According to r2SCAN+rVV10, Y2Mg2Ru (I4/mmm) has an intraband plasma frequency maximised over crystal directions of 5.14 eV and a difference between the maximum and minimum plasma frequencies of 0.97 eV.
According to r2SCAN+rVV10, CsIn2Bi2 (I4/mmm) has an intraband plasma frequency maximised over crystal directions of 4.17 eV and a difference between the maximum and minimum plasma frequencies of 3.20 eV.
According to r2SCAN+rVV10, Chevrel-phase Mo3Te4 has an intraband plasma frequency maximised over crystal directions of 1.27 eV and a difference between the maximum and minimum plasma frequencies of 0.45 eV.
At the r2SCAN+rVV10 level, hexagonal Rh3InPb2 (#187) shows an intraband plasma frequency maximised over crystal directions of 6.82 eV and a difference between the maximum and minimum plasma frequencies of 4.40 eV.